r²SCAN gives PaMo2O8 (Cm, no. 8) a net magnetic moment per formula unit of 1.00 μB.